{"compound": "orthorhombic LaSe3TlZn", "space_group": "Cmcm, No. 63", "method": "r²SCAN+rVV10", "volume [Å³ per atom]": 28.7}
{"compound": "tetragonal C4H16Cl2N8NiS4", "space_group": "I4, No. 79", "method": "r²SCAN+rVV10", "volume [Å³ per atom]": 11.4}